* Ce3Be2Si4 (C2/m, monoclinic): DFT (r2SCAN) distance to the convex hull 0.0 meV/atom, cohesion energy 4.93 eV atom⁻¹, total DOS at the Fermi energy 0.55 per eV per atom, unenhanced Sommerfeld coefficient γ 11.70 mJ/(mol K²), density 5.21 g/cm³
* Sc2ZrNiCu2Ga3 (Amm2, orthorhombic): DFT (r2SCAN) distance to the convex hull 32 meV/atom, cohesion energy 4.43 eV atom⁻¹, total DOS at the Fermi energy 0.44 per eV per atom, unenhanced Sommerfeld coefficient γ 9.45 mJ/(mol K²), density 6.69 g/cm³
* SrLa2GeN (P4/mmm, tetragonal): r²SCAN+rVV10 distance to the convex hull 83 meV/atom, cohesion energy 4.85 eV atom⁻¹, total DOS at the Fermi energy 0.43 per eV per atom, unenhanced Sommerfeld coefficient γ 5.05 mJ/(mol K²), density 5.90 g/cm³
* ThZnGe2 (I4/mmm): DFT (r2SCAN) distance to the convex hull 0.0 meV/atom, cohesion energy 4.35 eV atom⁻¹, total DOS at the Fermi energy 0.12 per eV per atom, unenhanced Sommerfeld coefficient γ 1.16 mJ/(mol K²), density 8.72 g/cm³, formation energy with SOC -0.557 eV atom⁻¹
* SrPd4In8 (I4/mmm, tetragonal): DFT (r2SCAN) distance to the convex hull 66 meV/atom, cohesion energy 3.38 eV atom⁻¹, total DOS at the Fermi energy 0.35 per eV per atom, unenhanced Sommerfeld coefficient γ 10.8 mJ/(mol K²), density 8.79 g/cm³
* Sc3B4 (Immm, orthorhombic): DFT (r2SCAN) distance to the convex hull 67 meV/atom, cohesion energy 5.97 eV atom⁻¹, total DOS at the Fermi energy 0.41 per eV per atom, unenhanced Sommerfeld coefficient γ 6.79 mJ/(mol K²), density 3.53 g/cm³
* Ti3Nb2MoB4 (Amm2): DFT (r2SCAN) distance to the convex hull 32 meV/atom, cohesion energy 6.43 eV atom⁻¹, total DOS at the Fermi energy 0.55 per eV per atom, unenhanced Sommerfeld coefficient γ 13.0 mJ/(mol K²), density 6.57 g/cm³
* Ag6ZnSn (P-1, triclinic): DFT (r2SCAN) distance to the convex hull 79 meV/atom, cohesion energy 2.68 eV atom⁻¹, total DOS at the Fermi energy 0.25 per eV per atom, unenhanced Sommerfeld coefficient γ 4.72 mJ/(mol K²), density 9.38 g/cm³, formation energy with SOC 0.066 eV atom⁻¹